{"formula": "Li2PoS3", "sg": "P21/c", "xc": "DFT (r2SCAN)", "minimum Po–S interatomic distance [Å]": 2.46, "minimum Li–S interatomic distance [Å]": 2.52}
{"formula": "CsSnBrF₂", "sg": "#8", "xc": "r2SCAN+rVV10", "energy above hull (E_hull) [meV atom⁻¹]": 40, "cohesive energy [eV/atom]": 3.76, "volumetric mass density [g/cm³]": 4.61, "formation energy E_f calculated with spin–orbit coupling (SOC) [eV/atom]": -2.255}
{"formula": "Ga₅Sn", "sg": "#65", "xc": "SOGGA", "density of electronic states g(E) within roughly 0.2 eV on either side of the Fermi level [states/eV per atom]": 0.426}
{"formula": "Mg6Bi2PN", "sg": "Fm-3m", "case": "(100) surface, ending in half a plane of Bi over Mg", "xc": "DFT (r2SCAN)", "change in distance of the outermost Bi atoms from the slab midplane on relaxation [Å]": -0.01}
{"formula": "As₄S₃", "sg": "#11", "case": "carriers: holes", "xc": "PBEsol, with HSE06's band energies", "hole mobility μ_h along the most favorable axis, calculated with full matrix elements [cm²/(V s)]": 16, "hole weighted mobility μ_w (mobility × DOS mass^(3/2)) [cm²/(V s)]": 55, "momentum scattering time of holes [fs]": 10, "thermopower magnitude at a hole density of 10¹⁸ cm⁻³ from the same model [μV K⁻¹]": 550, "acoustic-phonon share of the inverse hole mobility 1/μ_h (nearest 5%) [%]": 15, "density of states effective mass m*_d of holes from HSE06 bands [mₑ]": 2.93}
{"formula": "P₂TeSe₆", "sg": "#146", "xc": "r2SCAN+rVV10", "highest phonon frequency ω_max [cm⁻¹]": 470, "average phonon frequency [cm⁻¹]": 176, "Debye temperature from the mean phonon frequency [K]": 338, "largest phonon band gap [cm⁻¹]": 122, "vibrational zero-point energy [meV atom⁻¹]": 32.8, "isochoric specific heat capacity (298 K) [J/g·K]": 0.310}
{"formula": "Y₂(SO₄)₃", "sg": "#167", "case": "(101̄4) surface plane, outermost layer YO₂, subsurface O", "xc": "DFT (r2SCAN)", "change in distance of the outermost Y atoms from the slab midplane on relaxation [Å]": -0.54}
{"formula": "As₂P", "sg": "#12", "xc": "HSE06 + spin-orbit coupling", "undoped electrical conductivity over relaxation time along the best-conducting direction at 900 K [×10¹⁸ per Ω m s]": 0.0018, "second-largest principal value of intrinsic σ/τ at 900 K [×10¹⁸ per Ω m s]": 0.0014, "smallest eigenvalue of the σ/τ tensor at zero doping and 900 K [×10¹⁸ per Ω m s]": 0.00073}
{"formula": "Mg2Ag3Zn4", "sg": "C2/m", "xc": "DFT (r2SCAN)", "CIELAB lightness": 91, "color coordinate a*": 0.00, "CIELAB b*": 2, "chroma in the CIE L*a*b* colour space": 2}
{"formula": "FeWN₂", "sg": "#194", "xc": "DFT (r2SCAN)", "volumetric mass density [g/cm³]": 11.32, "E_hull (compound itself excluded from the hull) [meV atom⁻¹]": -10, "cohesive energy [eV/atom]": 5.96}
{"formula": "Fr₂CaBr₄", "sg": "#139", "xc": "r2SCAN+rVV10", "main component V_zz of the EFG tensor at Fr [×10²¹ V/m²]": -3.80, "η_Q(Fr)": 0.00, "main component V_zz of the EFG tensor at Ca [×10²¹ V/m²]": -0.42, "η_Q(Ca)": 0.00, "magnitude of C_Q(Ca) [MHz]": 0.415, "frequency of the uppermost Ca NQR line [MHz]": 0.089}
{"formula": "ordered Sn₀.₇₅Ge₀.₂₅O₂", "sg": "#71", "case": "(010) surface plane, outermost layer 2 O, subsurface Sn₃GeO₄, from the bulk band edges", "xc": "hybrid DFT (HSE06)", "valence band maximum below the vacuum level [eV]": 9.16}
{"formula": "Na₃Y₂NpS₆", "sg": "#12", "xc": "DFT (r2SCAN)", "b-axis electron effective mass [mₑ]": 0.56, "m_e* (9° from [100]) [mₑ]": 0.60, "electron effective mass at 9° from the normal to the ab plane [mₑ]": 0.81}
{"formula": "TiTaInC", "sg": "#187", "xc": "DFT (r2SCAN)", "elastic modulus c11 [GPa]": 320, "elastic modulus c12 [GPa]": 94.5, "elastic modulus c13 [GPa]": 95.4, "elastic modulus c33 [GPa]": 285, "elastic modulus c44 [GPa]": 111}
{"formula": "U2PH2Se", "sg": "P-3m1", "xc": "DFT (r2SCAN)", "mean net atomic charge of U from Bader analysis [e]": 1.84, "mean net atomic charge of P from Bader analysis [e]": -1.41, "mean net atomic charge of H from Bader analysis [e]": -0.57, "mean net atomic charge of Se from Bader analysis [e]": -1.13}
{"formula": "RhZn₄Ga", "sg": "#15", "xc": "DFT (r2SCAN)", "unscreened Drude plasma frequency ħω_p [eV]": 3.74, "smallest eigenvalue of the unscreened plasma frequency tensor [eV]": 3.61, "first (lowest) plasmon energy [eV]": 14.47, "fraction of incident sunlight absorbed by an opaque specimen [%]": 40, "T_vis of a 10 nm film [%]": 17, "width of the photon-energy range with hyperbolic dispersion [eV]": 0.00}
{"formula": "Cs₈Ga₂₇Sb₁₉", "sg": "#146", "case": "(112̄0) surface plane", "xc": "r2SCAN+rVV10", "remark": "may be polar", "surface energy [J/m^2]": 0.64}
{"formula": "Cu6MnO8", "sg": "Fm-3m", "xc": "r2SCAN+U", "shear modulus [GPa]": 34.7, "E [GPa]": 96.6, "Poisson ratio": 0.39, "volumetric mass density [g/cm³]": 5.06, "modulus of hydrostatic compression [GPa]": 150, "A^U": 0.09}
{"formula": "Hf₃C₂N", "sg": "#71", "case": "(001) surface plane, outermost layer a half-occupied layer of HfN, subsurface HfC", "xc": "DFT (r2SCAN)", "WF [eV]": 2.42}
{"formula": "Y₂Cu₃Zn₄Al", "sg": "#115", "case": "Cu(Zn)⁰ center (site 1 of 3), supercell of 40 atoms", "xc": "DFT (r2SCAN)", "density of electronic states g(E) within roughly 0.4 eV on either side of the Fermi level [states/eV per atom]": 0.511}
{"formula": "TiVMoRh", "sg": "F-43m", "xc": "DFT (r2SCAN)", "DOS at the Fermi level [per eV per atom]": 0.39}
{"formula": "Sc₆O₂N", "sg": "#148", "xc": "DFT (r2SCAN)", "number of electrons outside the atoms per formula unit": 0.19}
{"formula": "amorphous WO3", "case": "interstitial O, mean over sites", "xc": "hybrid DFT (HSE06)", "remark": "this method failed its lab check; a learned potential made the glass; often metastable", "(0/-) charge transition level above the VBM [eV]": 2.63, "(0/-) charge transition level below the CBM [eV]": 1.14}
{"formula": "MnP₂O₇", "sg": "#2", "case": "absolute temperature 600 K", "xc": "r2SCAN+U", "frequency at 50% cumulative lattice thermal conductivity for 100 nm grains [cm⁻¹]": 109, "frequency at 90% cumulative lattice thermal conductivity for 100 nm grains [cm⁻¹]": 360}